When c-BAs is calculated with GFN1-xTB (tight binding), the volume of the unit cell (8 atoms) is 104.5 Å³.